First-principles data

r2SCAN+rVV10 gives RbFe2Se3 (Cmcm) (at 600 K) a median speed of heat-carrying phonons along the lowest-κ direction of 1.1 km s⁻¹ and a median τ$_{ph}$ (heat carriers, lowest-κ direction) of 4.6 ps.